{"formula": "L12 CoPd₃", "xc": "MVS", "total spin moment per formula unit [μB]": 3.27}
{"formula": "hexagonal Tl₃VO₄", "sg": "No. 173", "xc": "r²SCAN", "total spin moment [μB/formula unit]": 0.00}
{"formula": "monoclinic Sr₂SiS₄", "sg": "No. 11", "xc": "r²SCAN", "total spin moment [μB/formula unit]": 0.00}
{"formula": "monoclinic MgAl₁₀O₁₆", "sg": "No. 10", "xc": "r²SCAN", "magnetic moment per formula unit [μB]": 0.00}
{"formula": "triclinic TlBi₅B₁₀O₂₄", "sg": "No. 2", "xc": "HSE06+D3", "net moment [μB/formula unit]": 0.00}
{"formula": "YCo3Sn2", "sg": "P6/mmm", "xc": "r²SCAN", "net moment per formula unit [μB]": 0.00}
{"formula": "triclinic ZnV₃O₈", "sg": "No. 1", "xc": "r²SCAN", "total spin moment [μB per formula unit]": 1.00}
{"formula": "rhombohedral VMoS₂Se₂", "sg": "No. 160", "xc": "r2SCAN+D3(BJ)", "remark": "another spin order may be lower", "total magnetic moment per formula unit [μB]": 0.93}
{"formula": "monoclinic La₄Ge₂N", "sg": "No. 11", "xc": "r²SCAN", "total magnetic moment [μB/formula unit]": 0.87}
{"formula": "tetragonal Ta₄WReB₄", "sg": "No. 83", "xc": "PBE", "magnetic moment per formula unit [μB]": 0.00}
{"formula": "cubic Zr₂Rh₆H", "sg": "No. 225", "xc": "r²SCAN", "total magnetic moment [μB per formula unit]": 0.00}
{"formula": "monoclinic LiLaSnP₂", "sg": "No. 14", "xc": "r²SCAN", "net moment [μB/formula unit]": 0.00}
{"formula": "Li3Ti4Cr2O13", "sg": "C2/m", "xc": "PBE+U", "remark": "another spin order may be lower", "total magnetic moment [μB/formula unit]": 4.99}
{"formula": "cubic CsFeH₃", "sg": "No. 221", "xc": "r²SCAN", "net moment [μB/formula unit]": 0.00}
{"formula": "monoclinic Zr₃O₃N₂", "sg": "No. 5", "xc": "r²SCAN", "total spin moment per formula unit [μB]": 0.00}
{"formula": "cubic K₂BiRuO₆", "sg": "No. 225", "xc": "r²SCAN", "remark": "another spin order may be lower", "magnetic moment [μB per formula unit]": 1.07}
{"formula": "orthorhombic Mo₃Fe₃Ge₂", "sg": "No. 47", "xc": "LDA", "remark": "another spin order may be lower", "total magnetic moment per formula unit [μB]": 5.39}
{"formula": "tetragonal MnCo₂GaN", "sg": "No. 123", "xc": "r²SCAN", "total spin moment [μB/formula unit]": 5.2}
{"formula": "hexagonal SrCuBi", "sg": "No. 194", "xc": "HSE06", "total magnetic moment [μB/formula unit]": 0.00}
{"formula": "orthorhombic Na₅Bi₂H", "sg": "No. 71", "xc": "r²SCAN", "total spin moment [μB per formula unit]": 0.00}
{"formula": "tetragonal BaOsGe₃", "sg": "No. 107", "xc": "r²SCAN", "net moment per formula unit [μB]": 0.00}
{"formula": "orthorhombic LiCa₂Si₃", "sg": "No. 69", "xc": "PBE", "magnetic moment [μB per formula unit]": 0.00}
{"formula": "Hf3ZrO", "sg": "Cm", "xc": "r²SCAN", "net magnetic moment [μB/formula unit]": 0.00}
{"formula": "Na2CoO2", "sg": "R-3m", "xc": "PBEsol+SOC", "remark": "another spin order may be lower", "total magnetic moment per formula unit [μB]": 3.41}
{"formula": "rhombohedral Ti₂PdAl₃", "sg": "No. 166", "xc": "WC", "remark": "another spin order may be lower", "net moment per formula unit [μB]": 1.54}
{"formula": "K₂NaCuF₆ elpasolite", "xc": "r²SCAN", "net magnetic moment [μB per formula unit]": 0.00}
{"formula": "cubic Mo₆Mn₆C", "sg": "No. 227", "xc": "PBE", "total magnetic moment per formula unit [μB]": 2.16}
{"formula": "BiNiO3", "sg": "R3m", "xc": "PBEsol", "total magnetic moment [μB/formula unit]": 0.24}
{"formula": "rhombohedral Nd₃Cu₃Sb₄", "sg": "No. 160", "xc": "r2SCAN+rVV10", "remark": "4f moments left out", "total spin moment [μB/formula unit]": 0.00}
{"formula": "hexagonal Ba₃(BO₃)As", "sg": "No. 194", "xc": "r2SCAN+rVV10", "total magnetic moment [μB/formula unit]": 0.00}
{"formula": "KTaSe3", "sg": "Pna21", "xc": "r2SCAN+rVV10", "total magnetic moment [μB per formula unit]": 0.00}
{"formula": "cubic HfFe₄Zr", "sg": "No. 216", "xc": "GAM", "net magnetic moment [μB per formula unit]": 7.26}